{"compound": "SrIn6Sn4", "space_group": "P-6m2, no. 187", "method": "DFT (r2SCAN)", "electric field gradient Vzz at Sr [×10²¹ V/m²]": -1.46, "η of the EFG at Sr": 0.00, "size of the Sr NMR quadrupolar coupling CQ [MHz]": 10.8, "position of the highest-frequency peak in the strontium NQR spectrum [MHz]": 1.80}
{"compound": "CsRb2BiI6", "space_group": "R3, no. 146", "method": "r2SCAN+rVV10", "electric field gradient Vzz at Cs [×10²¹ V/m²]": 3.90, "η of the EFG at Cs": 0.00, "size of the Cs NMR quadrupolar coupling CQ [MHz]": 0.323, "position of the highest-frequency peak in the cesium NQR spectrum [MHz]": 0.069, "electric field gradient Vzz at Bi [×10²¹ V/m²]": -0.56, "η of the EFG at Bi": 0.00}
{"compound": "TiTaO4", "space_group": "I4_1md, no. 109", "system": "at 600 K", "method": "r2SCAN+U", "ω at 50% κph accumulation [1/cm]": 69, "ω at 90% κph accumulation [1/cm]": 241}
{"compound": "Hg2CdSe3", "space_group": "Cc, no. 9", "system": "conduction-band electrons", "method": "r2SCAN + SOC", "remark": "The undoped crystal's own electrons and holes change the coefficient by 10 μV/K or more up to 10¹⁸ per cm³ at 300 K, up to 10¹⁸ at 600 K and up to 10¹⁹ at 900 K, and the second set's often at heavier doping and lower temperature too. Those values hang on the gap, and on giving electrons and holes the same relaxation time. r2SCAN can close a real gap", "Seebeck coefficient α for a doping density of 1e+18/cm³ at room temperature [uV/K]": -79, "Seebeck coefficient α for a doping density of 1e+19/cm³ at room temperature [uV/K]": -43}
{"compound": "Fe4GaZn", "space_group": "P-1, no. 2", "method": "hybrid DFT (HSE06)", "calculated band-gap energy [eV]": 0.00}
{"compound": "TiNb6Mo5", "space_group": "Cmmm", "method": "DFT (r2SCAN)", "density of states at the Fermi level [per eV per atom]": 0.91}
{"compound": "C16H12FNO3", "space_group": "P-1", "method": "r2SCAN + SOC", "valence-band spin splitting Δv [meV]": 0.00, "VB spin-splitting coefficient α [eV Å]": 0.00, "conduction-band spin splitting Δc [meV]": 0.00, "spin-splitting strength α in the conduction band [eV Å]": 0.00}
{"compound": "Si2CGe", "space_group": "Pmn2_1, no. 31", "system": "+1.2% uniaxial strain along [010]", "method": "DFT (r2SCAN)", "volume per atom [Å3/atom]": 14.9}
{"compound": "vacancy-ordered double perovskite cesium hexachlorotellurate", "space_group": "Fm-3m, no. 225", "system": "free holes", "method": "r2SCAN + SOC", "Seebeck coefficient α for a doping density of 1e+18/cm³ at 900 K [uV/K]": 774, "Seebeck coefficient α for a doping density of 1e+19/cm³ at 900 K [uV/K]": 576, "Seebeck coefficient α for a doping density of 1e+20/cm³ at 900 K [uV/K]": 376, "Seebeck coefficient α for a doping density of 1e+21/cm³ at 900 K [uV/K]": 171}
{"compound": "K2NpCl6", "space_group": "C2/m, no. 12", "method": "r2SCAN+rVV10", "valence-band effective DOS at room temperature [per cm³]": 6.7e+20, "VB1–VB2 splitting in the spin channel of the VBM [eV]": 0.00, "ΔE to VB top of opposite spin [eV]": 1.27}
{"compound": "Ba2MnF7", "space_group": "Cc", "method": "r2SCAN+U", "max. atomic moment [μB]": 3.29, "Js [T]": 0.00, "energetic preference for ferromagnetism over the lowest-lying alternative ordering [meV per magnetic atom]": -22}
{"compound": "BiSb2Te4", "space_group": "R-3m", "system": "(10-11) surface, ending in Sb over Te", "method": "r2SCAN+rVV10", "work function Φ [eV]": 4.29}